Calculations on a-Ge14Sb22Se64 (at.%) with r2SCAN+rVV10 (remark: a learned potential made the glass) yield a high-frequency dielectric constant of 8.13 and an εs of 15.1. With r2SCAN+rVV10, we obtain for a-Si49C40N11 (mass density 2.800 g cm⁻³) (remark: a learned potential made the glass) a high-frequency dielectric constant of 7.16 and an εs of 12.5. With r2SCAN+rVV10, we obtain for a-Si48Se52 (at.%) (remark: a learned potential made the glass) a high-frequency dielectric constant of 6.18 and an εs of 7.93. Calculations on a-SnO2-In2O3-Ga2O3 (molar ratio 63.9:27.2:8.8) with r2SCAN+rVV10 (remark: a learned potential made the glass) yield a high-frequency dielectric constant of 4.31 and an εs of 16.5. Calculations on a-Hf0.52Sc0.24Si0.17Al0.07O0.74N0.74 with r2SCAN+rVV10 (remark: a learned potential made the glass) yield a high-frequency dielectric constant of 5.35 and an εs of 22.1. With r2SCAN+rVV10, we obtain for a-SiO2–MgO (51 mol% SiO2, 49 mol% MgO) (remark: a learned potential made the glass) a high-frequency dielectric constant of 2.54 and an εs of 7.01. Calculations on a-Ge39Si17Se44 (at.%) with r2SCAN+rVV10 (remark: a learned potential made the glass) yield a high-frequency dielectric constant of 9.57 and an εs of 14.2.